formula & symmetry & method & result & lab value \\
\hline
tetragonal PbMnCl4 & I41/a & r2SCAN+U & density 4.22 g/cm³; energy above competing phases 27 meV/atom & - \\
orthorhombic MnV2O5 & Cmcm & r2SCAN & net moment 0.00 μB/atom & - \\
PdCu4Al2 & I4/mmm & PBEsol & density 7.85 g/cm³; states at Fermi level 0.31 per eV per atom & - \\
β-hafnium & - & PBEsol & density of states within about 0.2 eV of the Fermi level 1.753 states/eV per atom; mean Fermi velocity 4.106 10⁵ m/s; Drude plasma energy (mean over directions) 6.701 eV; resistivity times mean free path, ρλ (mean over directions) 5.293 10⁻¹⁶ Ω m²; energy relative to the hcp structure 164.7 meV/atom & - \\
HfTiN2 & P-6m2 & PBEsol & lattice constant a 3.030 Å; lattice constant c 5.229 Å; density 10.16 g/cm³; mean distance to the nearest neighbour 2.168 Å & - \\
wurtzite cadmium selenide & P63mc & SCAN & calculated band gap 1.00 eV & band gap 1.74 eV (α, 298 K) \\
tetragonal LaYbAlO4 & I4mm & r2SCAN & density 7.92 g/cm³; energy above competing phases 43 meV/atom; cohesive energy 6.44 eV/atom & - \\
hexagonal Nb3MoN4 & P-6m2 & SevenNet-0 (machine-learned potential) & lowest optical phonon at the zone centre (negative if imaginary) 63.80 cm⁻¹ & - \\